r²SCAN+rVV10 run on rhombohedral Pb3(PO4)2 finished: stiffness coefficient c11 = 105 GPa, stiffness coefficient c12 = 96.3 GPa, stiffness coefficient c13 = 49.9 GPa, stiffness coefficient c33 = 150 GPa, stiffness coefficient c44 = 27.3 GPa, stiffness coefficient c14 = 5.7 GPa
r²SCAN run on Rh4Ir3Zn in #12 finished: stiffness coefficient c44 = 186 GPa, stiffness coefficient c55 = 125 GPa, stiffness coefficient c66 = 195 GPa, stiffness coefficient c15 = -26.7 GPa, stiffness coefficient c25 = 0.1 GPa, stiffness coefficient c35 = 41.2 GPa
r²SCAN run on Na5PuO6 in #12 finished: stiffness coefficient c46 = -2.7 GPa
r²SCAN run on TlPO3 in P21/c finished: stiffness coefficient c46 = 8.7 GPa
r²SCAN+rVV10 run on BiSn3Te4 in #166 (remark: elastically unstable) finished: stiffness coefficient c11 = 60.9 GPa, stiffness coefficient c12 = 48.3 GPa, stiffness coefficient c13 = 38.1 GPa, stiffness coefficient c33 = 58.9 GPa, stiffness coefficient c44 = 25.4 GPa, stiffness coefficient c14 = -17.2 GPa
r²SCAN+rVV10 run on Ba2NiZrS5 in #36 finished: stiffness coefficient c44 = 15.2 GPa, stiffness coefficient c55 = 36.0 GPa, stiffness coefficient c66 = 33.5 GPa
r²SCAN+rVV10 run on BiSb7Te12 in #12 finished: stiffness coefficient c44 = 20.6 GPa, stiffness coefficient c55 = 20.6 GPa, stiffness coefficient c66 = 28.2 GPa, stiffness coefficient c15 = -10.7 GPa, stiffness coefficient c25 = 10.7 GPa, stiffness coefficient c35 = 0.0 GPa
r²SCAN run on Sc3RhIr2Sn3 in #189 finished: stiffness coefficient c11 = 242 GPa, stiffness coefficient c12 = 114 GPa, stiffness coefficient c13 = 113 GPa, stiffness coefficient c33 = 134 GPa, stiffness coefficient c44 = 78.2 GPa
r²SCAN run on Y2AsSe in #141 finished: stiffness coefficient c11 = 204 GPa, stiffness coefficient c12 = 24.4 GPa, stiffness coefficient c13 = 24.6 GPa, stiffness coefficient c33 = 186 GPa, stiffness coefficient c44 = 38.0 GPa, stiffness coefficient c66 = 39.9 GPa
r²SCAN+rVV10 run on Ba3CaLa2Te6 in #12 finished: stiffness coefficient c46 = 16.1 GPa
r²SCAN+rVV10 run on C9H11CdClN6O in P-1 finished: stiffness coefficient c11 = 44.9 GPa, stiffness coefficient c12 = 7.6 GPa, stiffness coefficient c13 = 5.4 GPa, stiffness coefficient c22 = 15.4 GPa, stiffness coefficient c23 = 7.7 GPa, stiffness coefficient c33 = 9.4 GPa
r²SCAN run on TiTa4B6 in #65 finished: stiffness coefficient c11 = 608 GPa, stiffness coefficient c12 = 122 GPa, stiffness coefficient c13 = 166 GPa, stiffness coefficient c22 = 607 GPa, stiffness coefficient c23 = 159 GPa, stiffness coefficient c33 = 520 GPa